First-principles data

HgCd2Te3 (space group Cc, #9), conduction electrons | r2SCAN with spin–orbit coupling (remark: The undoped crystal's own electrons and holes change the coefficient by 10 μV/K or more up to 10¹⁸ per cm³ at 900 K, and the second set's often at heavier doping and lower temperature too. Those values hang on the gap, and on giving electrons and holes the same relaxation time. r2SCAN usually makes a gap too narrow. HSE06 gives these bands a gap of 0.72 eV) | Seebeck coefficient S at T = 900 K and doping concentration 1e+18 cm⁻³: -194 μV K⁻¹ | Seebeck coefficient S at T = 900 K and doping concentration 1e+19 cm⁻³: -128 μV K⁻¹
Cs2Al2O(PO4)2 (space group P-1), holes | r2SCAN with spin–orbit coupling (remark: The holes are so heavy that they may hop rather than move in bands, which the calculation assumes) | Seebeck coefficient S at T = 900 K and doping concentration 1e+18 cm⁻³: 848 μV K⁻¹ | Seebeck coefficient S at T = 900 K and doping concentration 1e+19 cm⁻³: 650 μV K⁻¹ | Seebeck coefficient S at T = 900 K and doping concentration 1e+20 cm⁻³: 452 μV K⁻¹ | Seebeck coefficient S at T = 900 K and doping concentration 1e+21 cm⁻³: 253 μV K⁻¹
PdP2O6 (space group C2/c), electrons | r2SCAN with spin–orbit coupling | Seebeck coefficient S at T = 900 K and doping concentration 1e+18 cm⁻³: -796 μV K⁻¹ | Seebeck coefficient S at T = 900 K and doping concentration 1e+19 cm⁻³: -597 μV K⁻¹ | Seebeck coefficient S at T = 900 K and doping concentration 1e+20 cm⁻³: -399 μV K⁻¹ | Seebeck coefficient S at T = 900 K and doping concentration 1e+21 cm⁻³: -199 μV K⁻¹
BaMg(SeO4)2 (space group R-3, #148), conduction electrons | r2SCAN with spin–orbit coupling | Seebeck coefficient S at T = 900 K and doping concentration 1e+18 cm⁻³: -563 μV K⁻¹ | Seebeck coefficient S at T = 900 K and doping concentration 1e+19 cm⁻³: -366 μV K⁻¹ | Seebeck coefficient S at T = 900 K and doping concentration 1e+20 cm⁻³: -180 μV K⁻¹